crystal; symmetry; system; method; remark; highest zone-center phonon [cm-1]
ZnPdPtZr; Imm2; on the lattice of ZrPtNiZn; PET-OMat-S (machine-learned potential); without LO-TO splitting; 206
BaInGa3; I-4m2; +3% biaxial strain in the (001) plane, other dimensions held; HSE06; without LO-TO splitting; 186
Ba5Sr2O9; I4/mmm; -; r2SCAN; without LO-TO splitting; 892
ScRb3Br6; R-3; -; PBEsol; without LO-TO splitting; 232
Ga4NPAs2; Amm2; -; PET-MAD-S 1.6 (machine-learned potential); without LO-TO splitting; 480
NiCuSn; I4/mmm; -; PBEsol; without LO-TO splitting; 236
CaSc2O4 (calcium scandate); Cmcm; -; r2SCAN; without LO-TO splitting; 681
Rb3CsS2; P-4m2; -; vdW-DF-C09; without LO-TO splitting; 194
CsHS3; P21; -; r2SCAN; without LO-TO splitting; 1999
Ba3PCl3; Pm-3m; -; r2SCAN; without LO-TO splitting; 170
SnIn2SrO6; R-3; -; SevenNet-l3i5 (machine-learned potential); without LO-TO splitting; 542
PtFeAs6; C2/m; -; PET-OMat-S (machine-learned potential); without LO-TO splitting; 318
CuTeSeCl; P2_1/c; -; r2SCAN+rVV10; without LO-TO splitting; 242
PbCdCu2S2Se2; Fmm2; -; PET-OMat-S (machine-learned potential); without LO-TO splitting; 263
Ga2Rh2YMg; P-3m1; -; MACE-MPA-0 (machine-learned potential); without LO-TO splitting; 270
BiTeSe; C2/m; -; r2SCAN+rVV10; without LO-TO splitting; 188